HSE06+SOC run on BiCa₂MgN [No. 123], holes finished: Seebeck coefficient at 900 K (doping 1e+18 per cm³) = 6 μV/K, Seebeck coefficient at 900 K (doping 1e+19 per cm³) = 16 μV/K, Seebeck coefficient at 900 K (doping 1e+20 per cm³) = 71 μV/K, Seebeck coefficient at 900 K (doping 1e+21 per cm³) = 50 μV/K
r²SCAN+SOC run on MgAl4O7 [C2/c], holes finished: Seebeck coefficient at 900 K (doping 1e+18 per cm³) = 847 μV/K, Seebeck coefficient at 900 K (doping 1e+19 per cm³) = 649 μV/K, Seebeck coefficient at 900 K (doping 1e+20 per cm³) = 451 μV/K, Seebeck coefficient at 900 K (doping 1e+21 per cm³) = 257 μV/K
HSE06+SOC run on α-N₅P₃ [No. 15], holes finished: Seebeck coefficient at 900 K (doping 1e+18 per cm³) = 668 μV/K, Seebeck coefficient at 900 K (doping 1e+19 per cm³) = 470 μV/K, Seebeck coefficient at 900 K (doping 1e+20 per cm³) = 279 μV/K
HSE06+SOC run on BaYCuS3 [Cmcm], electrons finished: Seebeck coefficient at 900 K (doping 1e+18 per cm³) = -569 μV/K, Seebeck coefficient at 900 K (doping 1e+19 per cm³) = -372 μV/K, Seebeck coefficient at 900 K (doping 1e+20 per cm³) = -185 μV/K
r²SCAN+SOC run on BaMgSi [P4/nmm], holes (remark: The undoped crystal's own electrons and holes change the coefficient by 10 μV/K or more up to 10²⁰ per cm³ at 300 K, up to 10²⁰ at 600 K and up to 10²¹ at 900 K, and the second set's often at heavier doping and lower temperature too. Those values hang on the overlap, and on giving electrons and holes the same relaxation time. r2SCAN can close a real gap. HSE06 gives these bands no gap) finished: Seebeck coefficient at 900 K (doping 1e+18 per cm³) = 22 μV/K, Seebeck coefficient at 900 K (doping 1e+19 per cm³) = 23 μV/K, Seebeck coefficient at 900 K (doping 1e+20 per cm³) = 29 μV/K, Seebeck coefficient at 900 K (doping 1e+21 per cm³) = 47 μV/K
HSE06+SOC run on AlMg₂O₆Sb [No. 146], holes finished: Seebeck coefficient at 900 K (doping 1e+18 per cm³) = 883 μV/K, Seebeck coefficient at 900 K (doping 1e+19 per cm³) = 684 μV/K, Seebeck coefficient at 900 K (doping 1e+20 per cm³) = 486 μV/K, Seebeck coefficient at 900 K (doping 1e+21 per cm³) = 291 μV/K
HSE06+SOC run on rock-salt YSb [Fm-3m], holes finished: Seebeck coefficient at 900 K (doping 1e+18 per cm³) = -22 μV/K, Seebeck coefficient at 900 K (doping 1e+19 per cm³) = -22 μV/K, Seebeck coefficient at 900 K (doping 1e+20 per cm³) = -20 μV/K, Seebeck coefficient at 900 K (doping 1e+21 per cm³) = 16 μV/K
r²SCAN+SOC run on CaO₈Sr₂V₂ [No. 166], holes finished: Seebeck coefficient at 900 K (doping 1e+18 per cm³) = 855 μV/K, Seebeck coefficient at 900 K (doping 1e+19 per cm³) = 657 μV/K, Seebeck coefficient at 900 K (doping 1e+20 per cm³) = 458 μV/K, Seebeck coefficient at 900 K (doping 1e+21 per cm³) = 260 μV/K
r²SCAN+SOC run on CaGa₂S₄ [No. 66], electrons finished: Seebeck coefficient at 900 K (doping 1e+18 per cm³) = -662 μV/K, Seebeck coefficient at 900 K (doping 1e+19 per cm³) = -464 μV/K, Seebeck coefficient at 900 K (doping 1e+20 per cm³) = -271 μV/K, Seebeck coefficient at 900 K (doping 1e+21 per cm³) = -102 μV/K
r²SCAN+SOC run on GeO₆Pt₂ [No. 12], holes finished: Seebeck coefficient at 900 K (doping 1e+18 per cm³) = 809 μV/K, Seebeck coefficient at 900 K (doping 1e+19 per cm³) = 611 μV/K, Seebeck coefficient at 900 K (doping 1e+20 per cm³) = 412 μV/K, Seebeck coefficient at 900 K (doping 1e+21 per cm³) = 215 μV/K
HSE06+SOC run on BiCuS₄Sn [No. 74], holes finished: Seebeck coefficient at 900 K (doping 1e+18 per cm³) = -112 μV/K, Seebeck coefficient at 900 K (doping 1e+19 per cm³) = -49 μV/K, Seebeck coefficient at 900 K (doping 1e+20 per cm³) = 274 μV/K, Seebeck coefficient at 900 K (doping 1e+21 per cm³) = 151 μV/K
r²SCAN+SOC run on ZrV2O7 [Pa-3], electrons finished: Seebeck coefficient at 900 K (doping 1e+18 per cm³) = -723 μV/K, Seebeck coefficient at 900 K (doping 1e+19 per cm³) = -524 μV/K, Seebeck coefficient at 900 K (doping 1e+20 per cm³) = -328 μV/K, Seebeck coefficient at 900 K (doping 1e+21 per cm³) = -143 μV/K